DFT results

TbAgIn (space group P63/mmc) by r²SCAN (remark: 4f moments left out) → total magnetic moment 0.00 μB/formula unit
Ag3AuS2 (space group R-3m, #166) by r²SCAN → total magnetic moment 0.00 μB/formula unit
Ag6BiO8(CO3) (space group Cc, #9) by r²SCAN (remark: the magnetic order is undecided) → total magnetic moment 0.59 μB/formula unit
zinc-blende cobalt(II) oxide by r²SCAN → total magnetic moment 0.00 μB/formula unit
CsRb2CeCl6 (space group R3, #146) by PBE0 (remark: another spin order may be lower) → total magnetic moment 1.0 μB/formula unit
FeCu2In4 (space group I4/mmm) by HSE06 (remark: not the ground state) → total magnetic moment 2.50 μB/formula unit
Zr3SiN (space group Cmcm, #63) by r²SCAN → total magnetic moment 0.00 μB/formula unit
Ta4NiH5 (space group F222, #22) by r²SCAN → total magnetic moment 0.00 μB/formula unit
Ta16CuGa7C4 (space group R3m, #160) by r²SCAN → total magnetic moment 0.00 μB/formula unit
ScAgGe (space group P-62m, #189) by r²SCAN → total magnetic moment 0.00 μB/formula unit
PtVO4 (space group Cmmm, #65) by r²SCAN → total magnetic moment 0.00 μB/formula unit
T-lanthanum cuprate (space group I4/mmm, #139) by HSE06 → total magnetic moment 0.00 μB/formula unit
layered perovskite potassium tetrafluoronickelate(II) by LDA+U → total magnetic moment 0.00 μB/formula unit
PtCo3 (space group Pm-3m, #221) by r2SCAN+SOC → total magnetic moment 6.25 μB/formula unit
LiFeI4 (space group I-4, #82) by r2SCAN50 → total magnetic moment 0.00 μB/formula unit
Cr3NbHf2N6 (space group P3m1, #156) by r²SCAN (remark: another spin order may be lower) → total magnetic moment 7.43 μB/formula unit
TiFeAs (space group I4/mmm, #139) by r²SCAN (remark: the magnetic order is undecided) → total magnetic moment 2.33 μB/formula unit
CoNiSi (space group Pnma, #62) by r²SCAN → total magnetic moment 0.6 μB/formula unit
KPb2BiSe2S2 (space group R-3m, #166) by r2SCAN+rVV10 → total magnetic moment 0.00 μB/formula unit
Fe2NbGe (space group Fm-3m, #225) by r²SCAN → total magnetic moment 0.00 μB/formula unit
ZrMnRu2 (space group P4/mmm, #123) by r²SCAN → total magnetic moment 3.51 μB/formula unit
lanthanum oxyfluoride (LaOF) (space group Pnma, #62) by r²SCAN → total magnetic moment 0.00 μB/formula unit
Co2Si-type Pd2Sn by r²SCAN → total magnetic moment 0.00 μB/formula unit
SrMnGe (space group P4/nmm, #129) by r2SCAN+rVV10 → total magnetic moment 0.00 μB/formula unit
CsNiO2 (space group C2/m, #12) by r²SCAN (remark: the magnetic order is undecided) → total magnetic moment 0.00 μB/formula unit
Ra2ZrSe4 (space group Pbam, #55) by r2SCAN+rVV10 → total magnetic moment 0.00 μB/formula unit
wolframite InTaO4 (space group P2/c) by r²SCAN → total magnetic moment 0.00 μB/formula unit
Ru3P2 (space group Pn-3m, #224) by r²SCAN → total magnetic moment 0.00 μB/formula unit
Sc2MgPt2 (space group P4/mbm, #127) by r²SCAN → total magnetic moment 0.00 μB/formula unit
PrAgSe2 (space group P21/c, #14) by r²SCAN (remark: 4f moments left out) → total magnetic moment 0.00 μB/formula unit
NaTlO (space group R3m, #160) by r²SCAN → total magnetic moment 0.00 μB/formula unit
AlB2-type CrB2 (space group P6/mmm) by PBEsol → total magnetic moment 0.00 μB/formula unit